Computed values

Ni4PdN (C2/c) by r²SCAN → N(EF) 0.81 per eV per atom
BiC₂Hf₄Te (P-6m2) by r²SCAN → N(EF) 0.31 per eV per atom
In₂PdRh₂Sc₅ (P4/mbm) by r²SCAN → N(EF) 0.64 per eV per atom
Ga₂Sc₈Zn (C2/m) by r²SCAN → N(EF) 0.66 per eV per atom
Sc5Sb3 (Pnma) by r²SCAN → N(EF) 0.61 per eV per atom
YNi2CuGa4 (R-3m) by r²SCAN → N(EF) 0.43 per eV per atom
MgS₄Zr₂ (P2/m) by r²SCAN → N(EF) 0.36 per eV per atom
OY (R-3m) by r²SCAN → N(EF) 0.18 per eV per atom
HfTa5 (Cmmm) by r²SCAN → N(EF) 1.28 per eV per atom
Pd₅Pt₆Zn (Immm) by r²SCAN → N(EF) 1.47 per eV per atom
Sr2Pt3AuAl4 (P-4m2) by r²SCAN → N(EF) 0.50 per eV per atom
Ag₂Ba₂Rh (C2/m) by r²SCAN → N(EF) 0.48 per eV per atom